{"formula": "CsScHf2O6", "sg": "Imm2", "case": "temperature: 300, mass of: Cs, mass: 39.0", "xc": "Boltzmann equation in r2SCAN, with Cs's mass set to 39", "share of κ_lat due to interband phonon tunnelling at room temperature (r2SCAN, Boltzmann equation, mass substitution on one element) [%]": 7, "r2SCAN BTE 4ph share of heat-carrying phonon scattering at room temperature with mass substitution on one element [%]": 11, "mean free path above which phonons carry half of the heat at room temperature (Boltzmann transport equation, r²SCAN, altered mass for one element) [nm]": 33.9}
{"formula": "beta-OsP4", "sg": "P-1", "case": "temperature: 300, mass of: P, mass: 4.0", "xc": "Boltzmann equation in r2SCAN, with P's mass set to 4", "share of κ_lat due to interband phonon tunnelling at room temperature (r2SCAN, Boltzmann equation, mass substitution on one element) [%]": 0.0, "r2SCAN BTE 4ph share of heat-carrying phonon scattering at room temperature with mass substitution on one element [%]": 1, "mean free path above which phonons carry half of the heat at room temperature (Boltzmann transport equation, r²SCAN, altered mass for one element) [nm]": 961.7}
{"formula": "Dy2MgO2Cl4", "sg": "P-3m1", "case": "temperature: 300, mass of: Mg, mass: 300.0", "xc": "Boltzmann equation in r2SCAN+rVV10, with Mg's mass set to 300", "share of κ_lat due to interband phonon tunnelling at room temperature (r2SCAN, Boltzmann equation, mass substitution on one element) [%]": 1, "r2SCAN BTE 4ph share of heat-carrying phonon scattering at room temperature with mass substitution on one element [%]": 6, "mean free path above which phonons carry half of the heat at room temperature (Boltzmann transport equation, r²SCAN, altered mass for one element) [nm]": 41.6}